First-principles data

Q: What does r²SCAN give for the (10-10) surface of NdAgPb (space group P63mc) (ending in half a plane of Nd over AgPb)?
A: The surface energy is 1.20 J/m².